r²SCAN+rVV10 predicts that NaTcCl5 (C2/c) has a net spin moment of 0.00 Bohr magnetons per atom.
r2SCAN predicts that BaIn6Pt (P4/mmm) has an energy width ΔE of the hyperbolic window of 0.00 eV and a mean imaginary dielectric constant ε₂ due to interband transitions at wavelengths of 800 to 2500 nm of 33.
rVV10 gives H2I5In (P1) a lowest zone-center optical phonon frequency (negative if imaginary) of 31.60 cm^-1.
r²SCAN+U predicts that BiFe2O6Sb (R3) has a maximum local moment m_max of 3.92 μB, a volume magnetization μ_0M of 0.00 T and an E(lowest non-FM order) − E(FM) of -204 meV per magnetic atom.
r2SCAN predicts that Na7NbP4 (Pmn21) has an n-type DOS effective mass of 2.1 mₑ, an effective conduction band density of states (300 K) of 7.8e+19 cm^-3, an energy separation between the two lowest conduction bands of 0.00 eV, a valence-band hole effective mass of 1.4 mₑ, a m_h* (DOS) of 2.6 mₑ and an effective DOS N_v (T = 300 K) of 1e+20 cm^-3.
PBEsol+DMFT predicts that δ1-MoN has a long-time d-shell moment in the paramagnet (maximum over sites) of 0.119 μB, a max. instantaneous d moment of 1.700 μB and a quasiparticle mass enhancement 1/Z of 1.112.
rev-vdW-DF2 predicts that Te3Y2 (C2/m) has a net spin moment of 0.00 Bohr magnetons per atom.
LDA predicts that TaF3 (Pm-3m) has a D_calc of 5.99 g cm⁻³, a decomposition energy (negative if stable) of 488 meV per atom and a Fermi-level density of states of 0.81 per eV per atom.